DFT results

When intermetallic LaRh2Sn (space group P63/mmc, No. 194) is calculated with r2SCAN meta-GGA, the elongation of the equilibrium shape is 1, the flatness of the equilibrium shape is 1.22, the share of the equilibrium shape on its main form of face is 44 %, the mean surface energy of the equilibrium shape is 1.12 J/m², the formation energy of a 5 nm particle is -0.573 eV per atom and the sphericity of the equilibrium shape is 0.95.
When strontium hafnium oxide (Sr2Hf7O16) (space group R-3, No. 148) is calculated with r2SCAN meta-GGA, the elongation of the equilibrium shape is 1.35, the flatness of the equilibrium shape is 1, the share of the equilibrium shape on its main form of face is 87 %, the mean surface energy of the equilibrium shape is 1.05 J/m², the formation energy of a 5 nm particle is -3.619 eV per atom and the sphericity of the equilibrium shape is 0.83.
We ran r2SCAN meta-GGA on ytterbium vanadium oxide (YbVO3) (space group Pnma, No. 62) and found that its elongation of the equilibrium shape is 1.03, its flatness of the equilibrium shape is 1.04, its share of the equilibrium shape on its main form of face is 53 %, its mean surface energy of the equilibrium shape is 1.41 J/m², its formation energy of a 5 nm particle is -3.030 eV per atom and its sphericity of the equilibrium shape is 0.95.
When A-site-ordered perovskite Fe4Cu3LaO12 is calculated with r2SCAN meta-GGA, the elongation of the equilibrium shape is 1, the flatness of the equilibrium shape is 1, the mean surface energy of the equilibrium shape is 1.072 J/m² and the formation energy of a 5 nm particle is -1.496 eV per atom.